MnFeV4O12 (space group C2) / r2SCAN+U / B/G: 2.20 / longitudinal sound velocity v_L: 5.27 km/s / shear-wave speed c_s: 2.80 km/s / average speed of sound: 3.13 km/s / Debye temperature: 388 K / κ_min: 1.0 W/mK
RuCr2 (space group No. 227) / r2SCAN (remark: metallic, and in good metals electrons carry most of the heat) / B/G: 2.15 / longitudinal sound velocity v_L: 6.88 km/s / shear-wave speed c_s: 3.68 km/s / average speed of sound: 4.11 km/s / Debye temperature: 534 K / κ_min: 1.5 W/mK
Pd6ZrLa (space group No. 123) / r2SCAN (remark: metallic, and in good metals electrons carry most of the heat) / B/G: 2.30 / longitudinal sound velocity v_L: 4.67 km/s / shear-wave speed c_s: 2.45 km/s / average speed of sound: 2.74 km/s / Debye temperature: 316 K / κ_min: 0.80 W/mK
BiSc5Sb4 (space group No. 71) / r2SCAN+rVV10 (remark: metallic, and in good metals electrons carry most of the heat) / B/G: 1.74 / longitudinal sound velocity v_L: 4.57 km/s / shear-wave speed c_s: 2.61 km/s / average speed of sound: 2.90 km/s / Debye temperature: 293 K / κ_min: 0.63 W/mK
C18H18N8Pd (space group No. 2) / r2SCAN+rVV10 / B/G: 2.44 / longitudinal sound velocity v_L: 3.44 km/s / shear-wave speed c_s: 1.77 km/s / average speed of sound: 1.98 km/s / Debye temperature: 282 K / κ_min: 0.89 W/mK
Sr4GaAl (space group P4/mmm) / r2SCAN (remark: metallic, and in good metals electrons carry most of the heat) / B/G: 1.39 / longitudinal sound velocity v_L: 3.54 km/s / shear-wave speed c_s: 2.15 km/s / average speed of sound: 2.37 km/s / Debye temperature: 209 K / κ_min: 0.38 W/mK
GaY3S6 (space group No. 36) / r2SCAN / B/G: 2.13 / longitudinal sound velocity v_L: 5.43 km/s / shear-wave speed c_s: 2.92 km/s / average speed of sound: 3.26 km/s / Debye temperature: 341 K / κ_min: 0.78 W/mK
TiPd8Cu2 (space group C2/m) / r2SCAN (remark: metallic, and in good metals electrons carry most of the heat) / B/G: 3.11 / longitudinal sound velocity v_L: 4.90 km/s / shear-wave speed c_s: 2.32 km/s / average speed of sound: 2.61 km/s / Debye temperature: 321 K / κ_min: 0.90 W/mK
Al4NiFe3 (space group No. 123) / r2SCAN (remark: metallic, and in good metals electrons carry most of the heat) / B/G: 1.76 / longitudinal sound velocity v_L: 6.75 km/s / shear-wave speed c_s: 3.84 km/s / average speed of sound: 4.27 km/s / Debye temperature: 546 K / κ_min: 1.5 W/mK
RuCrAs2 (space group No. 31) / r2SCAN (remark: metallic, and in good metals electrons carry most of the heat) / B/G: 1.79 / longitudinal sound velocity v_L: 5.49 km/s / shear-wave speed c_s: 3.10 km/s / average speed of sound: 3.45 km/s / Debye temperature: 412 K / κ_min: 1.0 W/mK
Hf2ZrPd4As4 (space group Pm) / r2SCAN (remark: metallic, and in good metals electrons carry most of the heat) / B/G: 2.44 / longitudinal sound velocity v_L: 4.63 km/s / shear-wave speed c_s: 2.38 km/s / average speed of sound: 2.67 km/s / Debye temperature: 303 K / κ_min: 0.76 W/mK
C4N5S3 (space group No. 2) / r2SCAN+rVV10 / B/G: 1.61 / longitudinal sound velocity v_L: 3.72 km/s / shear-wave speed c_s: 2.17 km/s / average speed of sound: 2.40 km/s / Debye temperature: 300 K / κ_min: 0.79 W/mK
Ni6TiSc5 (space group No. 71) / r2SCAN (remark: metallic, and in good metals electrons carry most of the heat) / B/G: 2.73 / longitudinal sound velocity v_L: 5.62 km/s / shear-wave speed c_s: 2.78 km/s / average speed of sound: 3.13 km/s / Debye temperature: 375 K / κ_min: 1.0 W/mK
IrSc6O12 (space group No. 148) / r2SCAN / B/G: 2.32 / longitudinal sound velocity v_L: 7.44 km/s / shear-wave speed c_s: 3.90 km/s / average speed of sound: 4.36 km/s / Debye temperature: 578 K / κ_min: 1.7 W/mK
Y2PdAu (space group P21/m) / r2SCAN (remark: metallic, and in good metals electrons carry most of the heat) / B/G: 3.26 / longitudinal sound velocity v_L: 3.82 km/s / shear-wave speed c_s: 1.78 km/s / average speed of sound: 2.01 km/s / Debye temperature: 210 K / κ_min: 0.51 W/mK
Zn5Au5Y2 (space group No. 47) / r2SCAN (remark: metallic, and in good metals electrons carry most of the heat) / B/G: 2.76 / longitudinal sound velocity v_L: 3.90 km/s / shear-wave speed c_s: 1.93 km/s / average speed of sound: 2.16 km/s / Debye temperature: 244 K / κ_min: 0.62 W/mK
RuV2 (space group No. 139) / r2SCAN (remark: metallic, and in good metals electrons carry most of the heat) / B/G: 2.23 / longitudinal sound velocity v_L: 6.89 km/s / shear-wave speed c_s: 3.65 km/s / average speed of sound: 4.08 km/s / Debye temperature: 514 K / κ_min: 1.4 W/mK
MoTaRbO6 (space group No. 74) / r2SCAN / B/G: 1.36 / longitudinal sound velocity v_L: 6.64 km/s / shear-wave speed c_s: 4.05 km/s / average speed of sound: 4.47 km/s / Debye temperature: 535 K / κ_min: 1.3 W/mK
SnRh2P (space group No. 59) / r2SCAN (remark: metallic, and in good metals electrons carry most of the heat) / B/G: 3.06 / longitudinal sound velocity v_L: 5.16 km/s / shear-wave speed c_s: 2.46 km/s / average speed of sound: 2.77 km/s / Debye temperature: 325 K / κ_min: 0.87 W/mK
ZnMgS2 (space group No. 122) / r2SCAN / B/G: 2.56 / longitudinal sound velocity v_L: 5.86 km/s / shear-wave speed c_s: 2.97 km/s / average speed of sound: 3.33 km/s / Debye temperature: 358 K / κ_min: 0.86 W/mK
MoWB2 (space group No. 119) / r2SCAN (remark: metallic, and in good metals electrons carry most of the heat) / B/G: 1.57 / longitudinal sound velocity v_L: 7.23 km/s / shear-wave speed c_s: 4.24 km/s / average speed of sound: 4.70 km/s / Debye temperature: 643 K / κ_min: 1.8 W/mK
Ga2VTi3N2 (space group No. 156) / r2SCAN (remark: metallic, and in good metals electrons carry most of the heat) / B/G: 1.39 / longitudinal sound velocity v_L: 7.48 km/s / shear-wave speed c_s: 4.53 km/s / average speed of sound: 5.01 km/s / Debye temperature: 641 K / κ_min: 1.7 W/mK
Ru4VNb5 (space group No. 12) / r2SCAN (remark: metallic, and in good metals electrons carry most of the heat) / B/G: 2.50 / longitudinal sound velocity v_L: 5.99 km/s / shear-wave speed c_s: 3.06 km/s / average speed of sound: 3.43 km/s / Debye temperature: 407 K / κ_min: 1.1 W/mK
Ni9NbSi2 (space group No. 123) / r2SCAN (remark: metallic, and in good metals electrons carry most of the heat) / B/G: 2.17 / longitudinal sound velocity v_L: 6.66 km/s / shear-wave speed c_s: 3.56 km/s / average speed of sound: 3.97 km/s / Debye temperature: 532 K / κ_min: 1.6 W/mK